{"formula": "(1 0 0) Sc3BiS6 surface", "sg": "P21/m", "xc": "r2SCAN+rVV10", "surface energy [J/m^2]": 0.8}
{"formula": "SnPd2P", "sg": "Pnma", "xc": "DFT-r2SCAN", "average Bader volume of Pd [Å^3]": 17.2, "average Bader volume of Sn [Å^3]": 21.1, "average Bader volume of P [Å^3]": 15.6}
{"formula": "AlGa2Ta", "sg": "I4/mmm", "xc": "r2SCAN+SOC", "DOS within ~0.2 eV of EF [states/eV per atom]": 0.144}
{"formula": "Au6AgCr", "sg": "P4/mmm", "xc": "r2SCAN with spin–orbit coupling", "spin part of the magnetisation [T]": 0.38}